DFT results

compound	symmetry	theory	resistivity × MFP, worst axis [×10⁻¹⁶ Ω m²]
tetragonal NbNi9Sn2	P4/mmm, no. 123	r²SCAN	74.6